[r2SCAN+rVV10] orthorhombic AgYSrTe3 (space group No. 63) (remark: has imaginary modes; without LO-TO splitting): ω_max(Γ) = 171 cm-1
[r2SCAN+U] double perovskite MnNiTb2O6, absolute temperature 600 K: median MFP of heat-carrying phonons = 28 nm, median group velocity of heat-carrying phonons = 3.0 km/s, κ-weighted median phonon relaxation time = 8.0 ps
[r2SCAN+rVV10] RbGdCuTe3 (space group Cmcm): rubidium electric field gradient (Vzz) = -1.19 ×10²¹ V/m², ηQ(Rb) = 0.58, Rb NQCC (absolute value) = 3.84 MHz, highest Rb NQR frequency = 2.03 MHz, gadolinium electric field gradient (Vzz) = -3.04 ×10²¹ V/m², ηQ(Gd) = 0.42
[r2SCAN+U] tetragonal UYSi2O8 (space group No. 119): volume = 12.2 A^3/atom
[HSE06+SOC] triclinic Pb2Se5 (space group No. 1): σ/τ in the direction of maximum conductivity at zero doping and T = 300 K = 4e-05 ×10¹⁸ per Ω m s, σ/τ in the direction of maximum conductivity at zero doping and T = 600 K = 0.048 ×10¹⁸ per Ω m s, σ/τ in the direction of maximum conductivity at zero doping and T = 900 K = 0.71 ×10¹⁸ per Ω m s, intrinsic conductivity per relaxation time σ/τ at room temperature along the second most conductive axis = 1.3e-05 ×10¹⁸ per Ω m s, intrinsic conductivity per relaxation time σ/τ at 600 K along the second most conductive axis = 0.012 ×10¹⁸ per Ω m s, intrinsic conductivity per relaxation time σ/τ at 900 K along the second most conductive axis = 0.17 ×10¹⁸ per Ω m s
[r2SCAN+rVV10] monoclinic Ta2SnO6 (space group No. 15): magnetic moment per atom = 0.00 μ_B/atom
[MACE-MPA-0 (machine-learned potential)] rhombohedral Cu3AgCo (space group No. 160) (remark: without LO-TO splitting): ω_max(Γ) = 225 cm-1
[r2SCAN] Th4Rh12Ga (space group Im-3m): calculated density = 12.53 g/cc, decomposition energy (negative if stable) = -9 meV/atom, cohesive energy = 6.16 eV atom⁻¹, D(EF) = 1.02 per eV per atom